crystal  space group  theory  remark  total spin moment per formula unit [μB]
NiAlO₂(OH)₂  No. 26  r2SCAN+U  the magnetic order is undecided  0.00
Zr₆CoHgSe  No. 174  r²SCAN  -  0.00
CsAgF₆  No. 148  r2SCAN+rVV10  -  0.00
Ba₂NiIrO₆  No. 225  r²SCAN  the magnetic order is undecided  0.00
RbNa2MnO4  I-4  r²SCAN  another spin order may be lower  2.0
MgMo₂O₄  No. 227  r2SCANh  -  0.00
LiLuTeS  No. 156  r2SCAN+rVV10  -  0.00
PrBO3  Pnma  r²SCAN  4f moments left out  0.00
GaV4S8  F-43m  rVV10  -  0.98
Fe₈Co₂Pd₄CuNi  No. 139  r²SCAN  another spin order may be lower  28.70
CaAl₁₂Si₄O₂₇  No. 147  r²SCAN  -  0.00
HgBe₂Se₃  No. 9  HSE06  -  0.00
YNi₄B  No. 191  r²SCAN  -  0.00
TaRhNiMn  I-4m2  PBEsol+SOC  not the ground state  3.27
MgV₂Br₆  No. 12  r2SCAN+U+rVV10  -  0.00
Zr₃ZnO  No. 63  r²SCAN  -  0.00